Simulation summary

RbI3 (rubidium triiodide) (Pa-3) by r2SCAN+rVV10 => volume of the conventional unit cell 725.1 Å³, number of atoms in the cell 16
PbGe9 (R3m) by MACE-MPA-0 (machine-learned potential) => volume of the conventional unit cell (hexagonal axes) 749.6 Å³, number of atoms in the cell 30